Simulation summary

Crystal	Space group	Theory	Electrons per atom (filled shells, Sc 3d)	Electrons per atom (filled shells, Cr 3d)	Band centre from the Fermi level (filled shells, Cr 3d) [eV]	Electrons per atom (filled shells, C 2p)	Band centre from the Fermi level (filled shells, C 2p) [eV]
Sc$_{2}$Cr$_{2}$C$_{3}$	#12	r²SCAN	1.8	5.0	-2.84	3.3	-3.74